First-principles data

Within r²SCAN, S in place of Si at the interface of NiSi(010) on Si(001) (0.84×10¹⁴ per cm²) (remark: a nearly equal site gives another shift; an idealized interface; this method failed its lab check) is found to have a segregation energy from bulk Si of -1.54 eV, a bulk-to-interface segregation energy ΔE_seg (NiSi bulk reference) of -1.09 eV and a ΔφBn, doped minus clean interface of -0.08 eV.